Computed values

[r2SCAN+rVV10] AlGeS in R-3m, at 300 K: median speed (heat carriers along the best direction) = 2.5 km/s, median lifetime (heat carriers along the best direction) = 25 ps
[r2SCAN+rVV10] NaF(100) on a Cs2HgO2(001) substrate: work of separation = 0.352 J/m², shortest distance across = 2.42 Å, interface dipole = 1.74 eV